DFT results

| Crystal | Space group | Case | Theory | Mean phonon thermal conductivity κ<sub>ph</sub> at 300 K calculated using r2SCAN with van der Waals corrections [W/(m·K)] | r2SCAN BTE phonon thermal conductivity κ<sub>ph</sub> in the direction of poorest heat conduction at 300 K [W/(m·K)] | Lattice thermal conductivity anisotropy ratio κ<sub>max</sub>/κ<sub>min</sub> at 300 K (BTE, r2SCAN) | Mean relative spectral width of the phonon modes at 300 K from Boltzmann transport theory at the r²SCAN level [%] | Wigner coherence term as a fraction of the total lattice thermal conductivity at 300 K (r2SCAN, Boltzmann transport) [%] |
|---|---|---|---|---|---|---|---|---|
| Cs7LiPb8 | Pa-3 | temperature: 300 | Boltzmann equation in r2SCAN+rVV10 | 0.12 | 0.12 | 1.00 | 6.90 | 56.22 |